Computed values

According to r2SCAN, ScSnF7 [P21/c] has a conduction-band density-of-states effective mass of 1.2 m₀, an effective DOS Nc (T = 300 K) of 3.3e+19 cm⁻³, an energy separation between the two lowest conduction bands of 0.17 eV, a mdh* of 28 m₀, an effective density of states in the valence band at room temperature of 3.6e+21 cm⁻³ and an energy offset between the first and second valence bands of 0.00 eV.
According to r²SCAN+U, Pb3FeF9·H2O [P-1] has a conduction-band density-of-states effective mass of 33 m₀, an effective DOS Nc (T = 300 K) of 4.7e+21 cm⁻³, an energy offset of the next same-spin conduction band of 0.00 eV, an effective mass of holes of 8.2 m₀, a mdh* of 5.8 m₀ and an effective density of states in the valence band at room temperature of 3.5e+20 cm⁻³.
At the r²SCAN+rVV10 level, Cs2NpBr6 [Fm-3m] shows a conduction-band density-of-states effective mass of 11 m₀, an effective DOS Nc (T = 300 K) of 9.4e+20 cm⁻³, an energy offset of the next same-spin conduction band of 0.00 eV, an effective mass of holes of 14 m₀, a mdh* of 11 m₀ and an effective density of states in the valence band at room temperature of 9.7e+20 cm⁻³.
According to r²SCAN+rVV10, Rb2CeCl8 [C2/m] has a conduction-band density-of-states effective mass of 35 m₀, an effective DOS Nc (T = 300 K) of 5.3e+21 cm⁻³, an energy separation between the two lowest conduction bands of 0.16 eV, an effective mass of holes of 4.7 m₀, a mdh* of 4.6 m₀ and an effective density of states in the valence band at room temperature of 2.5e+20 cm⁻³.
According to r2SCAN, IrSi3P3 [P1] has a conduction-band density-of-states effective mass of 0.90 m₀, an effective DOS Nc (T = 300 K) of 2.2e+19 cm⁻³, an energy separation between the two lowest conduction bands of 0.18 eV, an effective mass of holes of 0.32 m₀, a mdh* of 0.92 m₀ and an effective density of states in the valence band at room temperature of 2.2e+19 cm⁻³.
At the r²SCAN+rVV10 level, Rb2TcI2Br4 [C2/m] shows a conduction-band density-of-states effective mass of 4.5 m₀, an effective DOS Nc (T = 300 K) of 2.4e+20 cm⁻³, an energy offset of the next same-spin conduction band of 0.00 eV, an effective mass of holes of 1.3 m₀, a mdh* of 3.3 m₀ and an effective density of states in the valence band at room temperature of 1.5e+20 cm⁻³.
According to r²SCAN+rVV10, Li5CeTe4 [Immm] has a conduction-band density-of-states effective mass of 15 m₀, an effective DOS Nc (T = 300 K) of 1.4e+21 cm⁻³, an energy offset of the next same-spin conduction band of 0.00 eV, a mdh* of 26 m₀, an effective density of states in the valence band at room temperature of 3.3e+21 cm⁻³ and a valence-band separation Ev1 − Ev2 within the VBM spin channel of 0.57 eV.
At the r2SCAN level, SrSn(SO4)2 [P-3] shows a conduction-band density-of-states effective mass of 6.8 m₀, an effective DOS Nc (T = 300 K) of 4.4e+20 cm⁻³, an energy separation between the two lowest conduction bands of 0.78 eV, an effective mass of holes of 2.6 m₀, a mdh* of 3.6 m₀ and an effective density of states in the valence band at room temperature of 1.7e+20 cm⁻³.